Calculated properties

We ran r²SCAN+rVV10 on elpasolite LaLiCs2Cl6 and found that its highest-frequency Cl NQR line is 2.23 MHz.

When hexagonal Sn3Pd2Ti3 (P-62m) is calculated with HSE, the calculated band gap is 0.00 eV.

We ran r²SCAN on Li3P7 (P212121) and found that its Fröhlich coupling constant α for electrons is 1.42, its polaron binding energy for electrons is 47 meV, its electron-polaron mass m_pol is 1.5 m_e, its Fröhlich coupling constant α for holes is 1.76, its binding energy of the hole polaron is 59 meV and its polaron mass for holes is 2.6 m_e.

We ran r²SCAN on the (0001) surface of Th4Ir7Cu (R-3m) and found that its work function is 3.03 eV.

When amorphous Hf60Al20Zr14Si6 oxide is calculated with r²SCAN+rVV10 (remark: a learned potential made the glass), the constant-volume specific heat (harmonic approximation, 100 K) is 0.131 J/g·K, the constant-volume specific heat (harmonic approximation, 150 K) is 0.201 J/g·K, the constant-volume specific heat (harmonic approximation, 200 K) is 0.258 J/g·K, the constant-volume specific heat (harmonic approximation, 250 K) is 0.301 J/g·K, the constant-volume specific heat (harmonic approximation, 300 K) is 0.334 J/g·K and the constant-volume specific heat (harmonic approximation, 400 K) is 0.378 J/g·K.

We ran r²SCAN+rVV10 on a film of C(0001) [P63/mmc] on TiO2(110) [P42/mnm] (remark: this method failed a lab check: work of separation) and found that its work of separation per unit area is 0.327 J/m².

When Ge-site As in orthorhombic In2GeS4 (Pnma) (at the chemical potential limit most favorable to the defect) is calculated with r²SCAN with HSE06 band edges, the formation energy ΔEf with the Fermi level at the center of the bandgap is 0.86 eV.

We ran r²SCAN+rVV10 on the tetragonal PbBaTe2(105) surface (I41/amd) and found that its surface energy is 0.41 J/m².

We ran MS2 on trigonal Zn3HgPb2O6 (P3m1) (remark: doubtful: the gap is so narrow that the bands may be crossed or inverted) and found that its calculated Eg (direct) is 0.193 eV.

When monoclinic Ag5PSe6 (C2/m) is calculated with r²SCAN, the imaginary dielectric function ε2 (interband only) at 3 eV is 9.0 and the imaginary dielectric function ε2 (interband only) at 5 eV is 7.4.

When amorphous Hf51Al34Ti15 oxide is calculated with r²SCAN+rVV10 (remark: a learned potential made the glass; this method failed its lab check; its conductivities tend to be low), the harmonic (Allen-Feldman) thermal conductivity at 600 K is 1.14 W/m-K.

We ran r²SCAN+rVV10 on R-3m Bi2Te3(0001) on Fd-3m Si(111) and found that its d_min (film–substrate) is 2.62 Å.

We ran r²SCAN, from the optical spectrum on hexagonal Ni5Sc (P6/mmm) and found that its intraband plasma energy ħω_p is 4.55 eV.

We ran GGA-PBEsol on orthorhombic Al3CuNiRu (Amm2) and found that its longitudinal sound velocity vl (polycrystalline) is 6.143 km/s, its S-wave velocity of the polycrystalline material is 3.251 km/s and its Debye temperature from elastic constants is 460.2 K.

We ran HSE on tetragonal HfSr2Se4 (I4/mmm) and found that its volume is 29.5 Å³ per atom.

We ran r²SCAN on orthorhombic RhLa2Si3 (Fmmm) and found that its volume is 21.7 Å³ per atom.

When trigonal ZrHf5C4N2 (P3m1) is calculated with r²SCAN+SOC, the D(E) averaged from about 0.4 eV below to about 0.4 eV above EF is 0.162 states/eV per atom.

When orthorhombic CdReMn2Ge2 (Cccm) is calculated with r²SCAN, the Poisson's ratio νH in the Hill approximation is 0.284, the longitudinal sound velocity vl (polycrystalline) is 4.651 km/s, the S-wave velocity of the polycrystalline material is 2.554 km/s and the Debye temperature from elastic constants is 324.6 K.

When monoclinic AgMg3C4O12 (C2) is calculated with r²SCAN and HSE06 (remark: signs depend on the cell's orientation), the piezo coefficient d34 is 3.8 pC/N and the piezo coefficient d36 is 0.2 pC/N.

We ran r²SCAN on tetragonal GaAgPd5 (P4/mmm) and found that its density of states at the Fermi level is 0.55 per eV per atom.

We ran r²SCAN on MgIn4Sn5 (P4/mmm) and found that its imaginary dielectric function ε2 (interband only) at 0.5 eV is 126, its imaginary dielectric function ε2 (interband only) at 0.75 eV is 53, its imaginary dielectric function ε2 (interband only) at 1 eV is 48, its imaginary dielectric function ε2 (interband only) at 1.25 eV is 45, its imaginary dielectric function ε2 (interband only) at 1.5 eV is 32 and its imaginary dielectric function ε2 (interband only) at 2 eV is 19.

We ran r²SCAN on NaPr2OsO6 (P21/c) (at 600 K) and found that its lattice thermal conductivity (kL) is 2.0 W/m-K, its lattice thermal conductivity κl in the absence of isotopic disorder is 2.0 W/m-K, its lattice thermal conductivity of a polycrystal with 100 nm grains is 1.7 W/m-K, its lattice thermal diffusivity is 0.68 mm²/s, its isochoric volumetric heat capacity is 2.94 MJ/(m³ K) and its specific-heat-weighted anharmonic phonon linewidth in percent of frequency is 5.7.

We ran r²SCAN+rVV10 on C2H6O (Pc) and found that its avg. Bader vol. (C) is 8.8 Å^3, its avg. Bader vol. (H) is 5.8 Å^3 and its avg. Bader vol. (O) is 15.9 Å^3.

We ran r²SCAN shifted to the HSE06 gap on triclinic BaS2O7 (P-1) and found that its principal refractive index at 589 nm (48° from b) is 1.50, its index of refraction at 589 nm along a principal axis tilted 37° from a is 1.51 and its principal refractive index at 589 nm (axis inclined 15° to c) is 1.51.